Simulation summary

r²SCAN+rVV10 shifted to the HSE06 gap predicts that CsK<sub>2</sub>InCl<sub>6</sub> in R3 has a static refractive index n(0) of 1.61, a high-frequency dielectric constant of 2.58, a RI at 589 nm of 1.63, a birefringence Δn at long wavelengths of 0.005, an optical birefringence at 589 nm of 0.005 and an Abbe coefficient of 41.